- Cs1 Cu1 La1 Te3(011) surface [Cmcm]: r2SCAN+rVV10 work function 5.2 eV
- C1 Ga1 Ta1 Ti1(0001) surface [P6_3mc], top layer Ti, then C: DFT-r2SCAN work function 4.5 eV